DFT results

crystal, symmetry, theory, result
FeK₃O₃, No. 12, GGA-PBE, unit cell volume (Z = 4) 514.9 Å³
AlZnAg₂Te₄, No. 5, r2SCAN meta-GGA, unit cell volume 484.3 Å³; number of atoms in the cell 16
Ga2B3N4As, Imm2, r2SCAN+D3(BJ), unit cell volume 205.3 Å³; number of atoms in the cell 20
RuLa, No. 221, PET-OMAD-S (machine-learned potential), unit cell volume (Z = 1) 42.28 Å³; volume per atom 21.14 Å³
ScCu2Si2, I4/mmm, BEEF-vdW, unit cell volume (Z = 2) 148.5 Å³
ordered In₀.₅Al₀.₅P₀.₅Sb₀.₃₇₅As₀.₁₂₅, No. 160, PET-MAD-S 1.6 (machine-learned potential), unit cell volume (hexagonal axes) 1279 Å³; number of atoms in the cell 48
Zn₂SSe, No. 160, Stillinger-Weber (force field), unit cell volume (hexagonal axes) 511.8 Å³; number of formula units Z 6
ordered Sn₀.₅Ge₀.₅, No. 12, GGA-PBEsol, unit cell volume (16 atoms) 456.5 Å³